| compound | symmetry | functional | unit-cell volume (Z = 4) [Å³] |
|---|---|---|---|
| Ga₄O₇Sr | C2/c | r2SCAN meta-GGA | 685.4 |